DFT results

r2SCAN run on VAu₂/InGaP₂(110) contact finished: interface energy per unit area = 0.56 J/m²
HSE06 + SOC run on Hg0.125Zn0.875S0.6875Te0.3125/In0.625Ga0.375P on Ge(110) finished: valence-band edge of the first layer above that of the second layer = -0.117 eV, calculated bandgap of the first layer = 1.778 eV, calculated bandgap of the second layer = 1.761 eV
optPBE-vdW run on cubic CuTeSe(001) slab (space group P2₁3), 9.4 Å film finished: electron work function = 5.22 eV
r2SCAN run on trigonal Ir₂Al₃ (space group P3̄m1) finished: plasma energy = 5.91 eV, root-mean-square Fermi velocity = 6.08 ×10⁵ m/s, ρ0λ product = 9.54 ×10⁻¹⁶ Ω m², ωp,min = 4.95 eV, ωp,max = 6.34 eV, product of resistivity and electron mean free path along the most favourable axis = 8.42 ×10⁻¹⁶ Ω m²
r2SCAN run on tetragonal LaFe₄B₄ (space group P4₂/n) finished: electric field gradient Vzz at La = 24.5 ×10²¹ V/m², η of the EFG at La = 0.00, magnitude of CQ(La) = 122 MHz, highest pure quadrupole resonance frequency of lanthanum = 26.2 MHz, electric field gradient Vzz at Fe = -6.33 ×10²¹ V/m², η of the EFG at Fe = 0.41
r2SCAN run on trigonal La₃TeS₂ (space group P3̄m1) finished: product of resistivity and electron mean free path along the c direction = 19.98 10⁻¹⁶ Ω m²
r2SCAN run on TiIrPdAl (space group I-4m2) finished: ε″ (interband, 3 eV) = 22, ε″ (interband, 5 eV) = 10
r2SCAN run on 12R-Ba₄ZrRu₃O₁₂ finished: square root of the c-axis mean-square displacement (MSD) of Ba at 298 K = 0.102 Å, rms displacement of Ba perpendicular to c at 298 K = 0.088 Å, square root of the c-axis mean-square displacement (MSD) of Zr at 298 K = 0.060 Å, rms displacement of Zr perpendicular to c at 298 K = 0.065 Å, square root of the c-axis mean-square displacement (MSD) of Ru at 298 K = 0.057 Å, rms displacement of Ru perpendicular to c at 298 K = 0.065 Å
r2SCAN, against HSE06's band edges run on Al2AsP (space group P-4m2), interstitial Cl finished: donor ionization energy ΔED from the conduction band edge = 0.79 eV, EA − EV = 1.13 eV, deepest defect energy level (above the VBM or below the CBM, whichever is closer) = 0.79 eV
r2SCAN run on cubic NbOsSb (space group F4̄3m) finished: bulk modulus B = 196 GPa
r2SCAN+D3(BJ)-ATM run on L12 Pt3Ag (space group Pm-3m), Re substituting for Pt, 1 in 24 (remark: doubtful) finished: substitution energy = 0.73 eV
OFR2 run on orthorhombic La₂NiSb (space group Amm2) finished: mean atomic volume = 26.8 Å³ per atom